Q: What does r2SCAN+rVV10 give for hexagonal NbWSe₄ (space group P-6m2)?
A: The conventional cell volume (6 atoms) is 128.6 Å³.

Task: estimate the PET-OMat-S (machine-learned potential) result for rhombohedral La₂GaFeO₆ (space group R-3) (remark: not the ground state).
Answer: volume of the unit cell (hexagonal axes) 370.5 Å³ and number of formula units Z 3

Q: What does PBEsol give for FrAg2CuS2 (space group C2/m)?
A: The volume of the unit cell is 356.7 Å³ and the number of formula units Z is 2.

Q: What does PET-OMat-S (machine-learned potential) give for V5Co8 (space group R-3m)?
A: The unit-cell volume (hexagonal axes) is 453.6 Å³, the number of formula units Z is 3 and the volume per atom is 11.63 Å³.

Q: What does PBE give for trigonal CSi₁₁ (space group P3m1)?
A: The cell volume (12 atoms) is 225.6 Å³.

Task: estimate the SevenNet-0 (machine-learned potential) result for half-Heusler ScNiSb.
Answer: unit cell volume 229.8 Å³, number of formula units Z 4 and volume per atom 19.15 Å³

Task: estimate the MACE-MPA-0 (machine-learned potential) result for cubic HfPdCu₄ (space group F-43m).
Answer: volume of the unit cell (24 atoms) 328.0 Å³ and volume per atom 13.67 Å³

Q: What does PET-OMat-S (machine-learned potential) give for Cd2HgS2Se (space group Imm2)?
A: The unit-cell volume (Z = 2) is 331.5 Å³.

Q: What does r2SCAN give for monoclinic Au₂AsP₂ (space group C2/m)?
A: The volume of the conventional unit cell is 401.4 Å³ and the number of formula units Z is 4.

Q: What does r2SCAN+rVV10 give for monoclinic SrLi₂GeS₂Se₂ (space group C2)?
A: The volume of the conventional unit cell is 356.7 Å³ and the number of formula units Z is 2.

Q: What does r2SCAN give for Fe5AlSi4 (space group P212121)?
A: The volume of the conventional unit cell (40 atoms) is 450.0 Å³ and the volume per atom is 11.25 Å³.

Task: estimate the r2SCAN+SOC result for cubic V₇Ru (space group Im-3m).
Answer: unit-cell volume 210.8 Å³ and number of atoms in the cell 16

Task: estimate the r2SCAN result for Mg2HfZrN4 (space group P2/m).
Answer: cell volume V 90.71 Å³ and number of formula units Z 1

Q: What does PBEsol give for tetragonal Rb₂ZnGeTe₄ (space group I-42m)?
A: The unit cell volume (16 atoms) is 524.9 Å³.

Q: What does BEEF-vdW give for rhombohedral BaPd₂Au (space group R-3m)?
A: The unit-cell volume (hexagonal axes, 12 atoms) is 309.4 Å³.

Task: estimate the r2SCAN result for hexagonal MnAu₁₂Zn₃ (space group P-6m2).
Answer: unit cell volume (16 atoms) 267.7 Å³ and volume per atom 16.73 Å³

Q: What does LDA give for cubic Ca₃Sr (space group Pm-3m)?
A: The unit cell volume is 158.6 Å³, the number of atoms in the cell is 4 and the volume per atom is 39.65 Å³.

Q: What does SevenNet-l3i5 (machine-learned potential) give for trigonal Ru₅Ni₃ (space group P3m1)?
A: The unit-cell volume is 106.0 Å³ and the number of atoms in the cell is 8.

Task: estimate the SevenNet-0 (machine-learned potential) result for face-centered cubic Zr.
Answer: cell volume (4 atoms) 93.90 Å³

Task: estimate the PET-OMAD-S (machine-learned potential) result for KRbNa2Cd2Te4 (space group C222).
Answer: volume of the conventional unit cell (20 atoms) 662.1 Å³ and volume per atom 33.11 Å³

Q: What does PBEsol give for tetragonal BaLa₂CuS₅ (space group I4/mcm)?
A: The unit cell volume (Z = 4) is 817.4 Å³.

Task: estimate the r2SCAN+rVV10 result for CsIF2 (space group R-3m).
Answer: cell volume (hexagonal axes) 374.9 Å³ and number of formula units Z 3

Task: estimate the HSE06 result for tetragonal Sc₃MnIn₂ (space group P4/mmm) (remark: doubtful).
Answer: unit cell volume 130.8 Å³ and number of atoms in the cell 6

Q: What does r2SCAN+U+rVV10 give for orthorhombic WCl₂F (space group Cmcm)?
A: The volume of the unit cell (16 atoms) is 361.1 Å³.

Task: estimate the RPBE result for rhombohedral BaTiO3 (space group R3m).
Answer: volume of the conventional unit cell (hexagonal axes, Z = 3) 210.1 Å³

Task: estimate the r2SCAN result for tetragonal Ti₂CuSn (space group I4/mcm).
Answer: cell volume V (32 atoms) 546.6 Å³

Q: What does PBE0-1/3 give for rhombohedral Co₄As₃PSeS₃ (space group R3)?
A: The unit-cell volume (hexagonal axes, Z = 3) is 512.8 Å³ and the volume per atom is 14.24 Å³.

Task: estimate the PET-OMat-S+D3(BJ) (machine-learned potential) result for orthorhombic InAsO₄ (space group Cmcm).
Answer: unit cell volume 321.3 Å³, number of atoms in the cell 24 and volume per atom 13.39 Å³

Task: estimate the rVV10 result for cubic CeIr₂ (space group Fd-3m).
Answer: volume of the unit cell (Z = 8) 458.6 Å³ and volume per atom 19.11 Å³

Q: What does PET-OMATPES (a learned potential that was trained on r2SCAN), at its own relaxed structure and not DFT's give for tetragonal Hf₂Au (space group I4/mmm)?
A: The cell volume V (Z = 2) is 121.0 Å³ and the volume per atom is 20.17 Å³.

Task: estimate the PBEsol result for rock-salt ZrN.
Answer: unit cell volume 94.40 Å³, number of atoms in the cell 8 and volume per atom 11.80 Å³

Task: estimate the r2SCAN result for orthorhombic CsAu₂As (space group Pnma).
Answer: conventional cell volume 533.3 Å³, number of formula units Z 4 and volume per atom 33.33 Å³